Calculated properties

With the RPA on formation and cohesion (on r2SCAN's orbitals), we obtain for trigonal SrAs2O6 in P-31m, trigonal a RPA cohesive energy of 4.49 eV atom⁻¹.

Calculations on monoclinic CaGeTe2 in Pm, monoclinic with the RPA on formation and cohesion (on r2SCAN's orbitals) yield a RPA cohesive energy of 3.37 eV atom⁻¹ and a RPA energy of formation ΔE_f of -0.90 eV atom⁻¹.

Calculations on Ca2SBr2 in Pnma with the RPA on formation and cohesion (on r2SCAN's orbitals) yield a RPA cohesive energy of 3.90 eV atom⁻¹ and a RPA energy of formation ΔE_f of -2.27 eV atom⁻¹.

Calculations on tetragonal ZrNi2ZnAl4 in I4/mmm, tetragonal with the RPA on formation and cohesion (on r2SCAN's orbitals) yield a RPA cohesive energy of 4.10 eV atom⁻¹.